Computed values

| formula | space group | system | experiment | theory | remark | result |
|---|---|---|---|---|---|---|
| beta-K2Hg3Ge2S8 | - | - | - | r2SCAN and r2SCAN+rVV10 | - | refractive index nb (E ∥ b) 2.112; n for E ∥ (θ = 41° from z, φ = 180° from x) 2.254; n for E ∥ (θ = 49° from z, φ = 0° from x) 2.395 |
| RbP11 | P21/m | - | - | r2SCAN+rVV10 | - | energy above hull (E_hull) 0.0 meV/atom; E_coh per atom 3.48 eV atom⁻¹; D_calc 2.50 g/cm3 |
| Ti3Ta/SiO2 interface | - | - | - | r2SCAN with HSE06 band edges | a learned potential made the glass; doubtful | p-SBH 5.395 eV |
| LiSmSn2 | Cmcm | - | - | DFT (r2SCAN) | - | DOS at EF with SOC 0.26 per eV per atom |
| TaCu2In | Fm-3m | lattice fixed to that of TaOs2In | - | hybrid DFT (HSE06) | - | lowest optical-branch frequency at the BZ center (negative for an imaginary mode) 126.7 cm⁻¹ |
| double perovskite LiPr2IrO6 | - | - | - | DFT (r2SCAN) | - | 11 component of the elastic stiffness tensor in Voigt notation 185 GPa; 12 component of the elastic stiffness tensor in Voigt notation 92.0 GPa; 13 component of the elastic stiffness tensor in Voigt notation 91.1 GPa; 22 component of the elastic stiffness tensor in Voigt notation 128 GPa; 23 component of the elastic stiffness tensor in Voigt notation 91.0 GPa; 33 component of the elastic stiffness tensor in Voigt notation 218 GPa |
| chalcopyrite CuInSe2 | I-42d | Li in an interstitial position (Li_i) | - | the study of a defect (r2SCAN, against HSE06's band edges) | - | ΔHf of the defect at EF = E_VBM + Eg/2 in its most favorable growth limit 0.82 eV; interstitial formation energy at mid-gap (elemental reference) -1.15 eV |
| Sc3Ag2In | P4/mmm | - | - | DFT (r2SCAN) | metallic, and in good metals electrons carry most of the heat | ratio of bulk modulus to shear modulus 2.28; longitudinal acoustic velocity 4.62 km s⁻¹; shear-wave speed cs 2.43 km s⁻¹; average sound velocity 2.72 km s⁻¹; Debye characteristic temperature 294 K; minimum lattice thermal conductivity κ_min 0.70 W/m·K |
| CsTi2Br7 | P21/m | - | - | r2SCAN+U+rVV10 shifted to the HSE06 gap | - | static refractive index n(0) 1.98; ε∞ 3.91; refractive index at 589 nm 2.06; birefringence in the long-wavelength limit 0.111; birefringence value (Δn) at λ = 589 nm 0.145; photon energy hν at the 1 per micron onset of direct absorption 2.72 eV |
| YScCu | Pnma | - | - | DFT (r2SCAN) | - | width of the hyperbolic region 0.00 eV; average interband ε₂ between 800 and 2500 nm 32 |
| 3R-MoSeS | R3m | absolute temperature 300 K | - | r2SCAN+rVV10 | - | median group velocity of heat-carrying phonons along the direction of highest thermal conductivity 2.8 km s⁻¹; median lifetime of the phonons responsible for heat conduction along the easiest heat-flow direction 30 ps |
| 3R-ZrCl2 | - | absolute temperature 300 K | - | r2SCAN+rVV10 | - | frequency below which phonons contribute 50% of κL in 100 nm grains 104 cm⁻¹; frequency below which phonons contribute 90% of κL in 100 nm grains 156 cm⁻¹ |
| CaBe2Ge2 | P4/nmm | - | - | DFT (r2SCAN) | - | zz component of the Ca electric-field-gradient tensor in its principal axis system 1.34 ×10²¹ V/m²; η of the EFG at Ca 0.00; magnitude of the Ca quadrupole coupling constant 1.32 MHz; highest zero-field quadrupole resonance frequency of the Ca nuclei 0.283 MHz |
| PtCoO2 delafossite | - | - | - | hybrid DFT (HSE06) | - | lowest optical-branch frequency at the BZ center (negative for an imaginary mode) 170.2 cm⁻¹ |
| Li3As | P63/mmc | - | formation enthalpy -340 kJ/mol | DFT (r2SCAN) | - | ΔHf -0.82 eV atom⁻¹ |
| MnSc2TeO8 | Cmmm | - | - | r2SCAN+U | - | magnitude of the Mn spin magnetic moment with spin-orbit coupling 2.64 μ_B |
| La14Bi4O12S15 | C2/m | - | - | r2SCAN+rVV10 | - | D_calc 5.72 g/cm3; signed distance to the hull of all other phases (positive above) 35 meV/atom; E_coh per atom 6.00 eV atom⁻¹ |
| Ta2As | Pnnm | - | - | DFT (r2SCAN) | metallic, and in good metals electrons carry most of the heat | ratio of bulk modulus to shear modulus 2.09; longitudinal acoustic velocity 4.90 km s⁻¹; shear-wave speed cs 2.65 km s⁻¹; average sound velocity 2.96 km s⁻¹; Debye characteristic temperature 343 K; minimum lattice thermal conductivity κ_min 0.86 W/m·K |
| Co5Ga6 | Immm | +2% uniaxial deformation along [100] | - | DFT (r2SCAN) | - | atomic volume 12.4 Å³ per atom |
| HfSeH2 | R-3m | biaxial ε∥ = -3%, (0001) plane | - | vdW-DF3-opt1 | - | lowest optical-branch frequency at the BZ center (negative for an imaginary mode) 49.25 cm⁻¹ |
| ZnP2 | Pna21 | conduction-band electrons | - | r2SCAN+SOC | - | absolute Seebeck coefficient S(T = 300 K) at doping level N = 1e+18 cm⁻³ -524 uV/K; absolute Seebeck coefficient S(T = 300 K) at doping level N = 1e+19 cm⁻³ -328 uV/K; absolute Seebeck coefficient S(T = 300 K) at doping level N = 1e+20 cm⁻³ -148 uV/K; absolute Seebeck coefficient S(T = 300 K) at doping level N = 1e+21 cm⁻³ -45 uV/K |
| α-Gd | - | (0001) facet | - | DFT (r2SCAN) | on (0001) | energy barrier for H2O dissociation from the molecularly adsorbed state (r²SCAN) 0.13 eV; r2SCAN energy of H2O fragments coadsorbed on neighboring sites -3.38 eV; ETS for H2O dissociation in r2SCAN -0.51 eV |
| Rb4Au2BiP | Amm2 | - | - | r2SCAN+SOC | - | valence-band spin-splitting energy 10 meV; spin-splitting coefficient αVB 0.13 eV Å; spin splitting of the conduction band 18 meV; spin-splitting coefficient αCB 0.46 eV Å |
| Cu5ZnTi4Ta4O24 | P222 | - | - | r2SCAN+U | - | magnetic moment per atom 0.03 Bohr magnetons per atom |